DFT-r2SCAN run on Y-Pd-Pt compound Y4PdPt2 in R-3m finished: volume = 23.7 A^3/atom
DFT-r2SCAN run on YPtIn in P-62m finished: B0 = 110 GPa
DFT-PBEsol run on Y4Lu2WO12 (yttrium lutetium tungsten oxide) in P-1 finished: direction-averaged optical dielectric constant = 4.678, isotropically averaged refractive index n(λ → ∞) = 2.163
DFT-r2SCAN run on PbInO2 (lead indium oxide) in R-3m finished: volume = 16.6 A^3/atom
DFT-r2SCAN run on Co-Pt-Sn compound CoPtSn4 in P4/mmm finished: electric field gradient (EFG) Vzz at cobalt nuclei = -0.80 ×10²¹ V/m², EFG asymmetry parameter η at the Co site = 0.00, absolute value of the nuclear quadrupole coupling constant of cobalt = 8.13 MHz, highest Co NQR frequency = 1.74 MHz, electric field gradient (EFG) Vzz at tin nuclei = -6.43 ×10²¹ V/m², EFG asymmetry parameter η at the Sn site = 0.92
DFT-HSE06 run on ThOBr in R-3m finished: calculated monolayer bandgap Eg = 1.45 eV
derived from DFT (r2SCAN) run on Ag2BaSiS4 in I-42m finished: Eg (r2SCAN starting point of G0W0) = 1.42 eV
DFT-r2SCAN run on ZnSi2P3 in Imm2 finished: minimum Si–P interatomic distance = 2.26 Å, minimum Zn–P interatomic distance = 2.37 Å
DFT-r2SCAN run on Fe7Ga in I4/mmm, +3% biaxial strain in the (110) plane, other dimensions held finished: magnetization M = 2.31 μB/atom
r2SCAN+rVV10 run on Al(100)/CaSc2O4(100) stack finished: minimum interfacial distance = 1.81 Å, interface dipole barrier = 2.17 eV
DFT-r2SCAN run on Li2InGaTe4 (lithium indium gallium telluride) in I-42m finished: minimum optical phonon frequency ω_min at the Γ point (imaginary modes negative) = 50.34 1/cm
r2SCAN+rVV10 run on tellurobismuthite (Bi2Te3), neutral V_Te center, 6c position, (x, y, z) = (0, 0, 0.21), tellurium-rich environment finished: formation energy without structural relaxation = 1.96 eV, Δμ_tot = 0.0 μ_B